Calculated properties

[r²SCAN+rVV10] KLuZnTe3 (Cmcm, orthorhombic): unit cell volume (24 atoms) = 757.2 Å³
[DFT (PBEsol)] TiMoPt2Al4 (Pmm2, orthorhombic): volume of the unit cell = 121.5 Å³, number of atoms in the cell = 8
[DFT (PBEsol)] CsCl-type TiZn: volume of the unit cell (Z = 1) = 29.82 Å³
[r2SCAN meta-GGA] SrLa2CuO5 (Pnma): unit cell volume = 565.2 Å³, number of formula units Z = 4
[DFT (PBEsol)] CuAg (I41/amd, tetragonal): cell volume V (Z = 4) = 112.7 Å³
[MACE-MPA-0 (machine-learned potential)] KGdSeS (P2/m): unit cell volume (Z = 2) = 229.6 Å³
[r2SCAN meta-GGA] simple cubic silicon: cell volume V (1 atom) = 16.04 Å³
[DFT (PBEsol)] NiCuAg3 (Cm): unit-cell volume (10 atoms) = 143.3 Å³
[rVV10] Ge2Sn3S7Se3 (P3m1, trigonal): cell volume (15 atoms) = 349.0 Å³
[r2SCAN meta-GGA] CaAu5 (F-43m): unit cell volume (Z = 4) = 473.5 Å³, volume per atom = 19.73 Å³
[PET-OMat-S+D3(BJ) (machine-learned potential)] Ba2Li2HfS5 (C2/m, monoclinic): cell volume V (20 atoms) = 450.0 Å³, volume per atom = 22.50 Å³
[PET-OMAD-S (machine-learned potential)] PdPt3As8 (R-3, rhombohedral): unit cell volume (hexagonal axes, 36 atoms) = 645.3 Å³
[vdW-DF3-opt2] bismuth monoselenide (I4/mmm, tetragonal): unit cell volume (Z = 4) = 241.0 Å³, volume per atom = 30.12 Å³
[EAM (force field)] Pt2Au (C2/c, monoclinic): unit cell volume (12 atoms) = 187.0 Å³
[r²SCAN+rVV10] CsRb3MgBr6 (R-3c, rhombohedral): volume of the conventional unit cell (hexagonal axes, 66 atoms) = 2377 Å³
[DFT (PBE)] RuNiGeSi (Pm, monoclinic): cell volume (8 atoms) = 109.9 Å³, volume per atom = 13.74 Å³
[r2SCAN meta-GGA] Pd2NiIn4 (R-3m, rhombohedral): unit cell volume (hexagonal axes) = 424.5 Å³, number of atoms in the cell = 21
[DFT (PBEsol)] P3-type NaVS2 (remark: not the ground state): unit cell volume (hexagonal axes) = 211.6 Å³, number of atoms in the cell = 12, volume per atom = 17.63 Å³
[r2SCAN meta-GGA] HfAl (P4/mmm): cell volume V = 37.26 Å³, number of formula units Z = 1
[r²SCAN+rVV10] VHf3S4Te4 (P3m1): unit cell volume = 308.9 Å³, number of atoms in the cell = 12
[PET-OMAD-S (machine-learned potential)] ScAgTiS4 (Imma, orthorhombic): cell volume = 556.4 Å³, number of formula units Z = 4
[BEEF-vdW] zinc silicate (I-42m, tetragonal): volume of the unit cell (Z = 2) = 181.3 Å³, volume per atom = 12.95 Å³
[PET-OMat-S (machine-learned potential)] K2HgSe2 (C2/m, monoclinic): volume of the unit cell = 396.3 Å³, number of formula units Z = 2, volume per atom = 39.63 Å³
[r²SCAN+rVV10] SrPtSn2Si (I4mm): conventional cell volume = 231.1 Å³, number of atoms in the cell = 10
[r2SCAN meta-GGA] Nb2Co3Al (P4/mmm, tetragonal): volume of the conventional unit cell = 77.86 Å³, number of atoms in the cell = 6
[r2SCAN meta-GGA] LiMg4B3N6 (Im-3m, cubic): unit-cell volume = 290.8 Å³, number of formula units Z = 2
[r²SCAN+rVV10] YAgBi2S5 (Cmc21): unit cell volume = 879.1 Å³, number of atoms in the cell = 36, volume per atom = 24.42 Å³
[AM05] SrCuSi (P-6m2, hexagonal): conventional cell volume = 66.30 Å³, number of formula units Z = 1
[PET-OMat-S (machine-learned potential)] Zr4Ti4Cu3Ag (Cm, monoclinic): unit cell volume (Z = 2) = 430.5 Å³
[PET-OMAD-S (machine-learned potential)] PbLaAgSeTe2 (Cmcm, orthorhombic): unit cell volume (Z = 4) = 688.8 Å³
[HSE06 hybrid DFT] Pt2Cu7 (P-31m, trigonal): volume of the unit cell = 115.8 Å³, number of formula units Z = 1
[r²SCAN+U+rVV10] Cu9O10 (P-1, triclinic): unit cell volume (Z = 1) = 200.5 Å³